| Crystal | Space group | Method | Energy separation between the two highest valence bands [eV] |
|---|---|---|---|
| AsPSnZn | R3m | r²SCAN | 0.00 |
| ErLi4Te8Tm3 | R-3m | r²SCAN+rVV10 | 0.00 |
| At4InTl3 | I4/mmm | r²SCAN+rVV10 | 0.59 |
| I6K5Rb | C2/m | r²SCAN+rVV10 | 0.00 |
| NaPmS2 | R-3m | r²SCAN | 0.00 |
| C18H22N2O4 | P-1 | r²SCAN+rVV10 | 0.01 |
| At2NaRb | R-3m | r²SCAN+rVV10 | 0.00 |
| AgCe2Cs3S6 | C2/m | r²SCAN+rVV10 | 0.10 |